Within PET-OMat-S (machine-learned potential), MgCd2Zn3O6 (R3) is found to have an elastic constant C44 of 29.25 GPa, an isotropic Poisson ratio (VRH) of 0.362, a longitudinal sound speed in the polycrystalline material of 5.263 km/s, a transverse sound velocity vt of the polycrystalline aggregate of 2.451 km/s and a θD from elastic constants of 342.5 K.
Pm-3m KMgF3(110) on F-43m SiGe(110), fit 2 was studied in r2SCAN+rVV10, where its work of separation (WoS) equals 0.672 J m⁻², its shortest interatomic distance across the interface equals 1.67 Å and its dipole-induced potential shift at the interface equals -1.66 eV.
palmierite-type Ba3Nb2O8 (R-3m) was studied in r2SCAN+rVV10, where its theoretical band gap equals 5.23 eV.
Ba3(CN2)2 (Immm) was studied in DFT-r2SCAN, where its mean atomic volume equals 19.1 A^3/atom.
monoclinic ordered Sn0.5Si0.375Ge0.125 (Cm) was studied in PET-MAD-S 1.6 (machine-learned potential), where its bulk modulus equals 56 GPa.
Within DFT-r2SCAN, alpha-caesium perrhenate (I41/amd) is found to have an orientationally averaged clamped-ion permittivity of 2.52.
Within DFT (LDA), the (11-20) surface of rhombohedral cesium rubidium oxide (CsRbO) (R3m) (film thickness 6.2 Å) is found to have an E_vac − E_VBM of 2.68 eV.
Within rev-vdW-DF2+SOC, tetragonal Ti3Co4Al intermetallic (P4/mmm) is found to have a magnetic moment of 0.32 μB/atom.
Within r2SCAN+rVV10, monoclinic cadmium(II) phosphate (Cd3(PO4)2) (P21/c) is found to have a magnetic moment of 0.00 μB/atom.
Within an independent-particle absorption spectrum (r2SCAN, shifted to HSE06's gap), ScNb3O6 (P6322) (gap: HSE06, wavelength: 1550, thickness: 500) is found to have a theoretical blueshift of the optical absorption onset from the electronic band gap of 0.01 eV, a n(1550 nm) of 2.96 and a birefringence at a wavelength of 1550 nm of 0.884.
Within DFT-r2SCAN, rhombohedral Sm3Rh2 intermetallic (R-3) is found to have a Sm 5d electron count per atom (filled states) of 2.0, a mean energy of the filled samarium 5d states measured from the Fermi level of -2.17 eV, a Rh 4d electron count per atom (filled states) of 8.4 and a mean energy of the filled rhodium 4d states measured from the Fermi level of -2.46 eV.
monoclinic Ti2Nb2Mo3 intermetallic (C2/m) was studied in DFT-r2SCAN, where its bulk modulus equals 190 GPa.